At the r2SCAN+rVV10 level, monoclinic Cs3Sr2CeSe6 (space group C2/m) shows an energy above hull of 96 meV/atom, a cohesive energy of 4.00 eV/atom, a states at Fermi level of 0.87 per eV per atom, an unenhanced Sommerfeld coefficient of 24.5 mJ/(mol K²) and a density of 4.62 g/cm³.
At the r²SCAN level, tetragonal V4Ni5 (space group I4/mmm) shows an energy above hull of 85 meV/atom, a cohesive energy of 4.79 eV/atom, a states at Fermi level of 0.98 per eV per atom, an unenhanced Sommerfeld coefficient of 20.79 mJ/(mol K²) and a density of 7.91 g/cm³.